Computed values

Ca2RhGa6 (space group C2/m, No. 12)
functional: r2SCAN
DOS at EF: 0.24 per eV per atom

GdNpRu2 (space group P4/mmm)
functional: r2SCAN
DOS at EF: 0.85 per eV per atom

MnPd5Cu4 (space group P4/mmm, No. 123)
functional: r2SCAN
DOS at EF: 0.33 per eV per atom

Ti4FeIr5 (space group P4/mmm, No. 123)
functional: r2SCAN
DOS at EF: 0.78 per eV per atom

ZnGa11 (space group P6/mmm, No. 191)
functional: r2SCAN
DOS at EF: 0.36 per eV per atom

Y2OsB6 (space group Pbam, No. 55)
functional: r2SCAN
DOS at EF: 0.069 per eV per atom

Y3HfAl8 (space group P3m1, No. 156)
functional: r2SCAN
DOS at EF: 0.43 per eV per atom

BaSrPt8B2 (space group P6/mmm, No. 191)
functional: r2SCAN
DOS at EF: 0.42 per eV per atom